DFT results

Ba₁₂InPd₆ (Im3̄, no. 204) by DFT-r2SCAN => magnetisation 0.047 T, spin polarisation at Fermi level 15 %
Al₉Sc₁₁Zn₄ (Cmmm, no. 65) by DFT-r2SCAN => magnetisation 0.007 T, spin polarisation at Fermi level 4 %
C20H32CoN6O12 (P-1) by r²SCAN+rVV10 => magnetisation 0.055 T
Fe₇MnO₂₄Sr₈ (Pm3̄m, no. 221) by r²SCAN+U => magnetisation 0.79 T, spin polarisation at Fermi level 64 %
FeNiPd (C2/m, no. 12) by DFT-r2SCAN => magnetisation 1.25 T, spin polarisation at Fermi level -56 %
CrFe₁₄Zn (Cmmm, no. 65) by DFT-r2SCAN => magnetisation 2.05 T, spin polarisation at Fermi level -21 %
Na₅O₁₂Pu₃ (P6̄2m, no. 189) by DFT-r2SCAN => magnetisation 0.21 T, spin polarisation at Fermi level 100 %
IOSeU (R3m, no. 160) by r²SCAN+rVV10 => magnetisation 0.12 T
CdF₈Li₂Np (I4̄, no. 82) by DFT-r2SCAN => magnetisation 0.24 T
CoPtRh₂ (I4̄m2, no. 119) by DFT-r2SCAN => magnetisation 0.63 T, spin polarisation at Fermi level -7 %
AgMgPuCl6 (P-31c) by r²SCAN+U => magnetisation 0.25 T
Cr3CoP4 (Pm) by DFT-r2SCAN => magnetisation 0.34 T, spin polarisation at Fermi level 76 %
Co₆MgP₄ (P6̄m2, no. 187) by DFT-r2SCAN => magnetisation 0.19 T, spin polarisation at Fermi level 27 %
Fe₂Pt₃V₃ (Immm, no. 71) by DFT-r2SCAN => magnetisation 0.40 T, spin polarisation at Fermi level -5 %
AlCo₄Hf (F4̄3m, no. 216) by DFT-r2SCAN => magnetisation 0.79 T, spin polarisation at Fermi level -62 %
Cu6FeSnS8 (F-43m) by DFT-r2SCAN => magnetisation 0.082 T, spin polarisation at Fermi level 45 %